DFT results

[HSE12s+SOC] Cu2RhBa [R3m]: density of states within about 0.2 eV of the Fermi level = 0.371 states/eV per atom, mean Fermi velocity = 6.665 10⁵ m/s
[SCAN] Hf2Si [I4/mcm], -3% uniaxial strain along [100]: density of states within about 0.2 eV of the Fermi level = 0.395 states/eV per atom
[LAK] Zr3S2Se2Te2 [P-3m1], -1% biaxial strain in the (0001) plane: density of states within about 0.2 eV of the Fermi level = 0.157 states/eV per atom
[LDA] RuTi3 [Pm-3n]: density of states within about 0.2 eV of the Fermi level = 1.381 states/eV per atom
[HSEsol] In2RhMg [Cmcm], (001) surface, 16.8 Å film: density of states within about 0.2 eV of the Fermi level = 0.410 states/eV per atom
[r2SCAN] Ga5HfMg2 [I4/mmm]: density of states within about 0.2 eV of the Fermi level = 0.300 states/eV per atom
[r2SCAN+SOC] ZnCu3 [Fm-3m]: density of states within about 0.2 eV of the Fermi level = 0.280 states/eV per atom
[LDA] WTaSe3S [Pm], +1.5% biaxial strain in the (001) plane, other dimensions held: density of states within about 0.2 eV of the Fermi level = 0.496 states/eV per atom
[PBEsol] Ga2GdSb [P4/mmm]: density of states within about 0.2 eV of the Fermi level = 0.425 states/eV per atom, spin polarisation near the Fermi level = -17.22 %, largest spin moment on one atom = 6.734 μB
[OFR2] TaTi2W3 [P4/mmm]: density of states within about 0.2 eV of the Fermi level = 1.395 states/eV per atom
[r2SCAN] Pd2PtMg [P4/mmm], -1% biaxial strain in the (001) plane: density of states within about 0.2 eV of the Fermi level = 0.940 states/eV per atom, mean Fermi velocity = 3.907 10⁵ m/s, energy relative to the unstrained cell = 1.098 meV/atom, mean in-plane stress, positive in tension = -1.303 GPa
[PBEsol] Ta3HfSi2 [Fmm2]: density of states within about 0.2 eV of the Fermi level = 0.567 states/eV per atom
[r2SCAN-L] Ni2SrSi2N [I4/mmm], +1% uniaxial strain along [100]: density of states within about 0.2 eV of the Fermi level = 0.343 states/eV per atom, energy relative to the unstrained cell = 0.506 meV/atom, uniaxial stress, positive in tension = 1.310 GPa
[vdW-DF3-opt2] Nb2B [R-3m], on the lattice of Zr2B: density of states within about 0.2 eV of the Fermi level = 1.174 states/eV per atom
[r2SCAN] BaPtNiAl5 [Imm2], (100) surface, 10.3 Å film: density of states within about 0.2 eV of the Fermi level = 0.523 states/eV per atom
[AM05] Ni4PtCo2 [Imm2], (010) surface, 7.0 Å film: density of states within about 0.2 eV of the Fermi level = 1.434 states/eV per atom, spin polarisation near the Fermi level = -74.82 %, largest spin moment on one atom = 1.930 μB
[PBEsol] Ni2CeP2 [I4/mmm], (100) surface, 5.8 Å film: density of states within about 0.2 eV of the Fermi level = 2.012 states/eV per atom
[vdW-DF2] Ni2Sc2Si [Immm], -2.25% biaxial strain in the (001) plane: density of states within about 0.2 eV of the Fermi level = 0.891 states/eV per atom, energy relative to the unstrained cell = 11.73 meV/atom, mean in-plane stress, positive in tension = -4.974 GPa
[optB86b-vdW] Al2NiPt [I-4m2]: density of states within about 0.2 eV of the Fermi level = 0.245 states/eV per atom, mean Fermi velocity = 7.571 10⁵ m/s, Drude plasma energy (mean over directions) = 5.481 eV, Drude plasma energy (in the basal plane) = 6.082 eV, Drude plasma energy (along c) = 4.020 eV, resistivity times mean free path, ρλ (mean over directions) = 13.70 10⁻¹⁶ Ω m²
[rMS-RPBEl] FeNi2Te4 [C2/m], +3% biaxial strain in the (001) plane: density of states within about 0.2 eV of the Fermi level = 0.700 states/eV per atom
[r2SCAN] Ga2La5 [Ibam], (010) surface, 15.0 Å film: density of states within about 0.2 eV of the Fermi level = 1.209 states/eV per atom
[PBEsol] In4Pd3 [C2/m], on the lattice of Au3In4: density of states within about 0.2 eV of the Fermi level = 0.476 states/eV per atom
[GW (G0W0 from PBE)] Mn3V [Pm-3m]: density of states within about 0.2 eV of the Fermi level = 1.410 states/eV per atom, mean Fermi velocity = 3.314 10⁵ m/s
[MS1] Mg4CaGe3 [P4/mmm]: density of states within about 0.2 eV of the Fermi level = 0.180 states/eV per atom
[HSE12] Sc2PN [P4/mmm]: density of states within about 0.2 eV of the Fermi level = 0.028 states/eV per atom
[BLYP] TaTiSi2 [R-3m], (11-20) surface, 7.1 Å film: density of states within about 0.2 eV of the Fermi level = 0.782 states/eV per atom
[BEEF-vdW] InZn2PdBa [Imm2], at 2 GPa: density of states within about 0.2 eV of the Fermi level = 0.580 states/eV per atom
[HSE06] Mo2V [I4/mmm]: density of states within about 0.2 eV of the Fermi level = 0.392 states/eV per atom, mean Fermi velocity = 8.108 10⁵ m/s
[HSE06] AuW3 [Pm-3n], -1.6% uniaxial strain along [111] (remark: doubtful): density of states within about 0.2 eV of the Fermi level = 0.576 states/eV per atom, energy relative to the unstrained cell = -1.854 meV/atom
[HSE06] ScYSb [P4/nmm], (100) surface, 4.3 Å film: density of states within about 0.2 eV of the Fermi level = 0.959 states/eV per atom
[HSE06] Ir2RuSi2 [P-3m1]: density of states within about 0.2 eV of the Fermi level = 0.331 states/eV per atom, shear modulus (Hill average) = 115.5 GPa, Young's modulus (Hill average) = 302.4 GPa, elastic constant C11 = 434.4 GPa, elastic constant C12 = 192.8 GPa, elastic constant C13 = 207.1 GPa
[AM05] Hf3SiO [Cmcm], at 6 GPa: density of states within about 0.2 eV of the Fermi level = 0.299 states/eV per atom